Computed values

Calculations on Ca₃BeGe₆ (No. 6) with hybrid DFT (HSE06) yield an E_f of -0.21 eV/atom.
With r²SCAN+rVV10, we obtain for BaAlAs2 (Immm) an E_f of -0.92 eV/atom.
With DFT (r2SCAN), we obtain for CoRu₃ (No. 164) an E_f of 0.06 eV/atom.
With DFT (LDA), we obtain for ZrW₂MoS₈ (No. 25) (remark: doubtful: it includes the strain energy of another functional's geometry) an E_f of -1.08 eV/atom.
Calculations on Hf₂Ti₃Zn₃ (No. 47) with DFT (r2SCAN) yield an E_f of -0.15 eV/atom.
Calculations on K3CeAc2O6 (C2/m) with r²SCAN+U yield an E_f of -2.89 eV/atom.
Calculations on CaCu₂O₂ (No. 141) with r²SCAN+U+rVV10 yield an E_f of -1.63 eV/atom.
With DFT (r2SCAN), we obtain for Ca₃MgIn (No. 63) an E_f of -0.30 eV/atom.
Calculations on YZr2As3 (Immm) with DFT (r2SCAN) yield an E_f of -1.44 eV/atom.
Experimentally, Na3As (P63/mmc) has a formation enthalpy of -217.7 kJ/mol. With DFT (r2SCAN), we obtain for Na3As (Fm-3m) an E_f of -0.51 eV/atom.
Calculations on MnNiAl₄ (No. 141) with DFT (r2SCAN) yield an E_f of -0.30 eV/atom.
Calculations on Co₂Pt₄AuPd (No. 99) with DFT (r2SCAN) yield an E_f of -0.08 eV/atom.
With DFT (r2SCAN), we obtain for AlTa₄Se₈ (No. 216) an E_f of -0.93 eV/atom.
With r²SCAN+U, we obtain for CoFe2In3AlO10 (P2/m) an E_f of -1.99 eV/atom.
With DFT (r2SCAN), we obtain for Be3Ge2O7 (P21) an E_f of -2.31 eV/atom.
Calculations on Na₂PdPb (No. 12) with DFT (r2SCAN) yield an E_f of -0.26 eV/atom.